Calculated properties

crystal & symmetry & system & functional & remark & result & expt. \\
\hline
tetragonal ScCo$_{2}$Ge$_{2}$ & I4/mmm & - & r2SCAN & - & colour CIELAB (L*) 71; colour CIELAB (a*) 4; colour CIELAB (b*) -3; colour CIELAB (C*) 5 & - \\
orthorhombic BiTi$_{8}$O$_{7}$ & Cmmm & - & r2SCAN & - & log moment slope with log volume 3.90; hydrostatic bulk modulus 164 GPa & - \\
monoclinic Ca$_{8}$Bi$_{3}$Sb$_{3}$ & C2 & - & r²SCAN+rVV10 & - & plasma frequency 1.90 eV; rms Fermi velocity 2.48 ×10⁵ m/s; resistivity times mean free path 38.8 ×10⁻¹⁶ Ω m²; lowest plasma frequency 1.78 eV; highest plasma frequency 2.00 eV; resistivity times mean free path along best axis 34.0 ×10⁻¹⁶ Ω m² & - \\
monoclinic MgSiO$_{3}$ & C2/m & +1.6% biaxial strain in the (001) plane & r2SCAN & - & lowest optical phonon at the zone centre (negative if imaginary) 152.3 cm⁻¹; mean lattice thermal conductivity at 300 K 23.64 W/(m K); mean lattice thermal conductivity at 300 K with a single isotope of each element 24.07 W/(m K) & unstrained MgSiO3 (enstatite, Pbca): thermal conductivity 4.34 W/(m K) (293 K) \\
tetragonal CoNiSb & P4/nmm & - & r2SCAN & - & plasma frequency 2.86 eV; rms Fermi velocity 2.09 ×10⁵ m/s; resistivity times mean free path 14.5 ×10⁻¹⁶ Ω m²; lowest plasma frequency 1.85 eV; highest plasma frequency 3.25 eV; resistivity times mean free path along best axis 11.8 ×10⁻¹⁶ Ω m² & - \\
rhombohedral BaSiF$_{6}$ & R-3m & aluminum atom occupying a silicon lattice site (Al$_{\mathrm{Si}}$) & r²SCAN with HSE06 band edges & further charges may be stable & transition level above valence band (0/-1) 2.63 eV; transition level below conduction band (0/-1) 7.53 eV & - \\
ZnS(110) [F-43m]/AlN(11-20) [P6$_{3}$mc] interface & - & - & r²SCAN+rVV10 & - & work of separation 1.03 J/m²; shortest distance across 1.95 Å; interface dipole 0.64 eV & - \\
hexagonal LiNbO$_{2}$ & P6$_{3}$/mmc & - & r2SCAN & - & theoretical band gap 1.84 eV & - \\
tetragonal TiV$_{5}$C$_{4}$ & P4/m & - & SevenNet-l3i5 (machine-learned potential) & - & lowest optical phonon at the zone centre (negative if imaginary) 99.31 cm⁻¹ & - \\
NbPtGa & P-6m2 & - & r2SCAN & - & electrons per atom (filled shells, Ga 4p) 2.4; band centre from the Fermi level (filled shells, Ga 4p) -3.82 eV & - \\
monoclinic Ag$_{3}$GaSe$_{3}$ & P2$_{1}$/c & - & r2SCAN & - & theoretical band gap 0.52 eV & - \\
orthorhombic FeCoP & Pnma & - & r2SCAN & - & resistivity times mean free path along worst axis 47.1 ×10⁻¹⁶ Ω m²; spin polarisation of current 50 % & - \\
monoclinic C$_{12}$H$_{16}$CdN$_{2}$Se$_{8}$ & C2/m & - & r²SCAN+D3(BJ) & - & electron effective mass 1.32 m_e & - \\
orthorhombic RaMn$_{3}$(PO$_{4}$)$_{3}$ & Imma & - & r²SCAN+U & - & energy above hull 0.0 meV/atom; density 4.50 g/cm³; formation energy with spin-orbit coupling -2.593 eV/atom & - \\
V6AuSn & Pm-3 & - & r2SCAN & - & plasma frequency 1.76 eV; rms Fermi velocity 1.24 ×10⁵ m/s; resistivity times mean free path 20.9 ×10⁻¹⁶ Ω m² & - \\
monoclinic Cu$_{2}$ZnP$_{8}$ & P2$_{1}$/c & - & r2SCAN & - & volume 17.1 Å³/atom & - \\
monoclinic NaHSO$_{4}$ & P2$_{1}$/c & neutral vacant oxygen site (Va$_{\mathrm{O}}$), site 4e at 0.28 0.07 0.13, O-rich & r2SCAN & - & unrelaxed formation energy 5.12 eV; change of net moment 0.0 μB & - \\
zinc-blende GaAs & - & vacant arsenic site adjacent to a zinc atom occupying a gallium lattice site (Va$_{\mathrm{As}}$–Zn$_{\mathrm{Ga}}$) & HSE06 & the host may rearrange around Zn_Ga–v_As(-2); shallow levels aren't counted & lowest stable charge -2 e & - \\
triclinic CsB$_{9}$H$_{14}$ & P-1 & (100) surface plane, top layer H (out of BH), then 2 H (out of B$_{2}$H$_{5}$), a half-occupied layer of H, a half-occupied layer of H, B$_{2}$H$_{3}$ (out of B$_{2}$H$_{5}$), B, B (out of BH) and BH & r2SCAN & - & surface energy 0.06 J/m2 & - \\
rhombohedral LaCuAu$_{4}$Ga$_{2}$ & R-3m & - & r2SCAN & - & field gradient Vzz (La) 0.52 ×10²¹ V/m²; field gradient's asymmetry (La) 0.00; quadrupole coupling size (La) 2.57 MHz; highest NQR line (La) 0.552 MHz; field gradient Vzz (Cu) 1.45 ×10²¹ V/m²; field gradient's asymmetry (Cu) 0.00 & - \\
Nd2LuGa5O12 & I4122 & - & GW (G0W0@r²SCAN) & 4f levels left out & theoretical band gap 5.68 eV & - \\
RbZnSbTe3 & Cmcm & - & r²SCAN+rVV10 & - & electrons per atom (filled shells, Sb 5p) 2.7; electrons per atom (filled shells, Te 5s) 1.9; band centre from the Fermi level (filled shells, Te 5s) -10.96 eV; electrons per atom (filled shells, Te 5p) 4.7; band centre from the Fermi level (filled shells, Te 5p) -2.32 eV & - \\
YVFe11 & Imm2 & - & r2SCAN & - & mean Bader basin volume (Y) 14.3 Å³; mean Bader basin volume (V) 11.3 Å³; mean Bader basin volume (Fe) 13.4 Å³ & - \\
hexagonal CaPd$_{3}$Ge$_{2}$ & P6/mmm & - & HSE06 & - & theoretical band gap 0.00 eV & - \\